When Zr on Hf's site next to interstitial O in HfO2 (Pca21) is calculated with HSE (remark: the host may rearrange around Zr_Hf–O_i(+2); shallow levels aren't counted), the maximum stable defect charge q is 2 e.
When indium phosphide (InP) ((110) biaxial strain, ε = -1%) is calculated with GFN1-xTB (tight binding), the lowest optical-branch frequency at the BZ center (negative for an imaginary mode) is 337.4 cm^-1.